Computed values

1T-palladium ditelluride by r2SCAN+rVV10 -> formation energy -0.35 eV atom⁻¹; vs expt.: formation enthalpy -75.75 kJ/mol (298.15 K, solution calorimetry)
Cu2CdSnSe2S2 [Fmm2], F on S's site by r2SCAN with HSE06 band edges (remark: further charges may be stable) -> ε(1+/1-) − Ev 0.81 eV, Ec − ε(1+/1-) 0.05 eV
CaAlSiH(10-10) surface [P3m1], outermost layer Ca, subsurface Si, from the bulk band edges by r2SCAN -> surface ionization potential 2.53 eV
CsRb2At3 [P-3m1] by r2SCAN+rVV10 -> energy above the convex hull 16 meV/atom, density ρ 4.73 g/cm^3, energy of formation including the spin-orbit interaction -1.421 eV atom⁻¹
Ti2NbAl [Pm] by r2SCAN -> density ρ 5.31 g/cm^3, energy relative to competing phases 25 meV/atom, cohesive energy (E_coh) 5.12 eV atom⁻¹, D(EF) 0.65 per eV per atom
Nb8Ni2PdSb4 [I-42m] by r2SCAN -> average QTAIM charge of Nb 0.75 e, average QTAIM charge of Ni -1.03 e, average QTAIM charge of Pd -0.53 e, average QTAIM charge of Sb -0.85 e
BiRu2O6 [P-31m], (0001) surface, ending in Bi over 3 O, from the bulk band edges by r2SCAN -> surface electron affinity χ 2.63 eV
LiScS2 [Pmmn], P on S's site by r2SCAN+rVV10, against HSE06's band edges -> acceptor transition level of the dopant relative to the valence-band maximum 0.66 eV, deepest defect level measured from the nearest band edge 0.66 eV
alpha-magnesium orthogermanate, Al_Ge by r2SCAN with HSE06 band edges (remark: further charges may be stable) -> no-phonon line energy for electron trapping by the defect in charge state 0 3.40 eV, reorganisation energy λ for electron capture by a centre of charge 0 1.33 eV, mean phonon energy Eph for capture of an electron by the 0 charge state 64 meV, lower bound on the HR factor for electron capture at charge 0 20.6, classical NMP barrier (e⁻ capture, initial charge state 0) 0.80 eV, vertical emission energy for radiative electron capture by the 0 state 2.07 eV
BaAgZn2(11-20) surface [R-3m], thickness t = 9.0 Å by optB88-vdW -> work function Φ 3.06 eV
Ba2OTe [P4/nmm] by diffusion Monte Carlo on cohesion (with LDA's fixed nodes) -> DMC cohesive energy 4.69 eV atom⁻¹
ordered Sc0.125Al0.875N [Cm] by r2SCAN -> hole eff. mass (10° from a) 1.7 mₑ, hole mass 10° off the ab-plane normal 5.2 mₑ, b-axis hole mass mh,b 6.7 mₑ